DFT results

Q: What does r2SCAN+rVV10 give for 1L-Sb2Te3 on a Cu (111) electrode?
A: The work per unit area to rigidly separate the interface is 1.184 J m⁻², the interfacial spacing is 2.31 Å, the WF of the contact is 5.052 eV and the vacuum level shift on adding the 2D layer is -0.753 eV.

Task: estimate the r2SCAN+rVV10 result for monolayer GaS on Pd(110).
Answer: work per unit area to rigidly separate the interface 1.283 J m⁻², interfacial spacing 2.071 Å and WF of the contact 4.769 eV

Task: estimate the r2SCAN+rVV10 result for 1L-ZrNCl on a Cu (111) electrode.
Answer: work per unit area to rigidly separate the interface 0.354 J m⁻², interfacial spacing 3.03 Å, WF of the contact 5.01 eV and vacuum level shift on adding the 2D layer -0.264 eV

Q: What does r2SCAN+rVV10 give for monolayer SnS2 on IrO2(110)?
A: The work per unit area to rigidly separate the interface is 0.398 J m⁻², the interfacial spacing is 2.23 Å, the WF of the contact is 6.02 eV and the vacuum level shift on adding the 2D layer is -0.161 eV.

Task: estimate the r2SCAN+rVV10 result for 1L-MoS2 on an Al (110) electrode.
Answer: work per unit area to rigidly separate the interface 0.736 J m⁻², interfacial spacing 2.415 Å, WF of the contact 4.021 eV and vacuum level shift on adding the 2D layer 0.528 eV

Q: What does r2SCAN+rVV10 give for monolayer MoSi2N4 on ZrTe2?
A: The work per unit area to rigidly separate the interface is 0.273 J m⁻², the interfacial spacing is 3.518 Å, the WF of the contact is 5.001 eV and the vacuum level shift on adding the 2D layer is -0.151 eV.

Q: What does r2SCAN+rVV10 give for 1L-PbI2 on a Pd (111) electrode (remark: the sheet didn't stay whole)?
A: The work per unit area to rigidly separate the interface is 1.182 J m⁻², the interfacial spacing is 2.442 Å, the WF of the contact is 5.319 eV and the vacuum level shift on adding the 2D layer is -0.524 eV.

Task: estimate the r2SCAN+rVV10 result for 1L-h-BN on a Ta2Se electrode.
Answer: work per unit area to rigidly separate the interface 0.309 J m⁻², interfacial spacing 3.371 Å, WF of the contact 3.761 eV and vacuum level shift on adding the 2D layer -0.113 eV

Q: What does r2SCAN+rVV10 give for 1L-antimonene on a Pb (111) electrode?
A: The work per unit area to rigidly separate the interface is 0.423 J m⁻², the interfacial spacing is 3.21 Å, the WF of the contact is 3.90 eV and the vacuum level shift on adding the 2D layer is 0.215 eV.

Task: estimate the r2SCAN+rVV10 result for monolayer GaS on NbS2.
Answer: work per unit area to rigidly separate the interface 0.255 J m⁻², interfacial spacing 3.33 Å, WF of the contact 6.26 eV and vacuum level shift on adding the 2D layer -0.317 eV

Task: estimate the r2SCAN+rVV10 result for 1L-HfS2 on a Sb (01-12) electrode.
Answer: work per unit area to rigidly separate the interface 0.356 J m⁻², interfacial spacing 3.37 Å and WF of the contact 4.31 eV

Task: estimate the r2SCAN+rVV10 result for 1L-HfS2 on a Mo (100) electrode (remark: the sheet didn't stay whole).
Answer: work per unit area to rigidly separate the interface 2.73 J m⁻², interfacial spacing 1.60 Å, WF of the contact 3.89 eV and vacuum level shift on adding the 2D layer 1.20 eV

Task: estimate the r2SCAN+rVV10 result for 1L-α-In2Se3 (tetrahedral In down) on a graphite electrode.
Answer: work per unit area to rigidly separate the interface 0.272 J m⁻², interfacial spacing 3.46 Å, WF of the contact 4.28 eV and vacuum level shift on adding the 2D layer 1.58 eV

Q: What does r2SCAN+rVV10 give for 1L-WS2 on a Pb (110) electrode?
A: The work per unit area to rigidly separate the interface is 0.396 J m⁻², the interfacial spacing is 3.075 Å, the WF of the contact is 3.744 eV and the vacuum level shift on adding the 2D layer is 0.493 eV.

Q: What does r2SCAN+rVV10 give for 1L-SnO on a Fe (100) electrode (remark: the sheet didn't stay whole)?
A: The work per unit area to rigidly separate the interface is 1.696 J m⁻², the interfacial spacing is 2.334 Å, the WF of the contact is 3.868 eV and the vacuum level shift on adding the 2D layer is 0.468 eV.

Task: estimate the r2SCAN+rVV10 result for 1L-InSe on a Bi (0001) electrode.
Answer: work per unit area to rigidly separate the interface 0.249 J m⁻², interfacial spacing 3.303 Å, WF of the contact 4.132 eV and vacuum level shift on adding the 2D layer 0.201 eV

Q: What does r2SCAN+rVV10 give for 1L-MoSSe (S side down) on a Pt (110) electrode?
A: The work per unit area to rigidly separate the interface is 1.669 J m⁻², the interfacial spacing is 2.159 Å, the WF of the contact is 5.408 eV and the vacuum level shift on adding the 2D layer is -1.008 eV.

Task: estimate the r2SCAN+rVV10 result for monolayer GaSe on Tl(10-10).
Answer: work per unit area to rigidly separate the interface 0.320 J m⁻², interfacial spacing 3.11 Å, WF of the contact 3.67 eV and vacuum level shift on adding the 2D layer 0.193 eV

Task: estimate the r2SCAN+rVV10 result for 1L-MoSe2 on a TaC (100) electrode.
Answer: work per unit area to rigidly separate the interface 0.652 J m⁻², interfacial spacing 3.072 Å, WF of the contact 3.646 eV and vacuum level shift on adding the 2D layer 0.482 eV

Task: estimate the r2SCAN+rVV10 result for 1L-α-In2Se3 (octahedral In down) on a Ni (100) electrode (remark: the sheet didn't stay whole).
Answer: work per unit area to rigidly separate the interface 4.70 J m⁻², interfacial spacing 1.57 Å, WF of the contact 5.09 eV and vacuum level shift on adding the 2D layer -0.835 eV

Q: What does r2SCAN+rVV10 give for monolayer Bi2Te3 on Mo(100) (remark: the sheet didn't stay whole)?
A: The work per unit area to rigidly separate the interface is 3.88 J m⁻², the interfacial spacing is 1.80 Å, the WF of the contact is 3.91 eV and the vacuum level shift on adding the 2D layer is 0.598 eV.

Q: What does r2SCAN+rVV10 give for 1L-GeSe on a VN (100) electrode?
A: The work per unit area to rigidly separate the interface is 0.912 J m⁻², the interfacial spacing is 2.72 Å, the WF of the contact is 3.80 eV and the vacuum level shift on adding the 2D layer is -0.0719 eV.

Task: estimate the r2SCAN+rVV10 result for 1L-SnSe2 on an In (001) electrode.
Answer: work per unit area to rigidly separate the interface 0.969 J m⁻², interfacial spacing 2.241 Å and WF of the contact 4.170 eV

Task: estimate the r2SCAN+rVV10 result for monolayer MoSe2 on NbS2.
Answer: work per unit area to rigidly separate the interface 0.372 J m⁻², interfacial spacing 3.156 Å, WF of the contact 6.294 eV and vacuum level shift on adding the 2D layer -0.714 eV

Q: What does r2SCAN+rVV10 give for 1L-Sb2Te3 on a TaC (100) electrode?
A: The work per unit area to rigidly separate the interface is 0.779 J m⁻², the interfacial spacing is 2.982 Å and the WF of the contact is 3.622 eV.

Task: estimate the r2SCAN+rVV10 result for 1L-SnO on a VS2 electrode.
Answer: work per unit area to rigidly separate the interface 0.272 J m⁻², interfacial spacing 3.35 Å, WF of the contact 5.666 eV and vacuum level shift on adding the 2D layer -0.574 eV

Task: estimate the r2SCAN+rVV10 result for 1L-WSi2N4 on a Sb (01-12) electrode.
Answer: work per unit area to rigidly separate the interface 0.307 J m⁻², interfacial spacing 3.52 Å, WF of the contact 4.13 eV and vacuum level shift on adding the 2D layer -0.225 eV

Q: What does r2SCAN+rVV10 give for 1L-MoSe2 on a Zr (10-10) electrode (remark: the sheet didn't stay whole)?
A: The work per unit area to rigidly separate the interface is 2.54 J m⁻², the interfacial spacing is 2.13 Å, the WF of the contact is 3.85 eV and the vacuum level shift on adding the 2D layer is 0.732 eV.

Task: estimate the r2SCAN+rVV10 result for 1L-WSe2 on a Sn (101) electrode.
Answer: work per unit area to rigidly separate the interface 0.360 J m⁻², interfacial spacing 3.19 Å, WF of the contact 4.36 eV and vacuum level shift on adding the 2D layer 0.0713 eV

Task: estimate the r2SCAN+rVV10 result for monolayer MoTe2 on Ta(110).
Answer: work per unit area to rigidly separate the interface 1.58 J m⁻², interfacial spacing 2.60 Å, WF of the contact 4.94 eV and vacuum level shift on adding the 2D layer -0.638 eV

Task: estimate the r2SCAN+rVV10 result for 1L-SnSe2 on a TaN (110) electrode (remark: the sheet didn't stay whole).
Answer: work per unit area to rigidly separate the interface 5.97 J m⁻², interfacial spacing 2.21 Å, WF of the contact 4.42 eV and vacuum level shift on adding the 2D layer 0.718 eV

Task: estimate the r2SCAN+rVV10 result for 1L-SnSe2 on a Rh (111) electrode (remark: the sheet didn't stay whole).
Answer: work per unit area to rigidly separate the interface 5.020 J m⁻², interfacial spacing 1.872 Å, WF of the contact 5.263 eV and vacuum level shift on adding the 2D layer -0.160 eV